r2SCAN+rVV10 gives P$_2$H$_4$I$_3$ (C2/c) a DOS at E$_F$ of 0.035 per eV per atom.
r2SCAN+U predicts that HfV2O6 (Pbcn) has a B$_0$ of 228 GPa.
r2SCAN+rVV10 gives CuCeBaTeS$_2$ (Cmcm) a ⟨V$_{Bader}$⟩(Ba) of 28.4 Å³, a ⟨V$_{Bader}$⟩(Ce) of 20.9 Å³, a ⟨V$_{Bader}$⟩(Cu) of 14.7 Å³, a ⟨V$_{Bader}$⟩(Te) of 41.5 Å³ and a ⟨V$_{Bader}$⟩(S) of 33.5 Å³.
r2SCAN+rVV10 predicts that a-La$_{0.59}$Si$_{0.36}$Al$_{0.05}$O$_{1.201}$N$_{0.319}$ (remark: a learned potential made the glass; this method failed its lab check; its conductivities tend to be low) has an Allen–Feldman thermal conductivity κ$_{AF}$ at room temperature of 0.657 W/(m·K) and a thermal diffusivity (300 K) of 0.324 mm²/s.
r2SCAN+DMFT at 300 K with a fixed double counting, paramagnetic predicts that MnMgSc$_4$ (F-43m) (double counting: fixed, bands: r2scan, kelvin: 300) has an E$_g$ (DMFT, paramagnetic) of 0.0 eV, a maximum single-axis long-lived local moment of the paramagnetic phase from DMFT of 1.09 Bohr magnetons and a maximum instantaneous local moment along a single axis (DMFT) of 2.39 Bohr magnetons.
r2SCAN+U predicts that W$_2$OsCrNa$_4$O$_{12}$ (P-1) has a μ₀M (noncollinearity allowed) of 0.00 T and a net magnetic moment per magnetic atom with unconstrained spin directions of 0.00 Bohr magnetons.
r2SCAN (on a learned potential's structures, which DFT didn't relax again where its forces were small, with any size correction from that potential's own relaxations) gives Ge$_3$Ta$_4$O$_{16}$ (I-43m) (ion: H, by: interstitial, directions: 3) a 3D percolation barrier for interstitial H migration of 0.51 eV.
r²SCAN predicts that Mo2Ga2C (P63/mmc) has an electronic density of states near the Fermi level (within about 0.2 eV) of 0.391 states/eV per atom.